First-principles data

1. Mn3TiP6Te2O24 (R3): r²SCAN+U shifted to the HSE06 gap ordinary refractive index at 589 nm 1.86, index of refraction along c at a wavelength of 589 nm 1.95
2. Ag₂HgSiTe₄ (I4̄, No. 82): HSE computed VBM–CBM gap 1.17 eV
3. Ni₃Zn₃Pb intermetallic (Cmcm, No. 63): r²SCAN mean atomic volume 14.4 A^3/atom
4. SrAg5 (P6/mmm): r²SCAN magnetization M 0.00 μB/atom